DFT results

With r²SCAN, we obtain for orthorhombic strontium calcium gallium silicide SrCaGaSi [Amm2] an energy above hull of 24 meV/atom, a cohesive energy of 3.41 eV/atom, a states at Fermi level of 0.31 per eV per atom, an unenhanced Sommerfeld coefficient of 2.92 mJ/(mol K²) and a density of 3.43 g/cm³. Calculations on tetragonal vanadium nitride V4N3 [I4/mmm] with PBEsol+DMFT yield an electronic heat capacity coefficient γ of 16.968 mJ/(mol K²).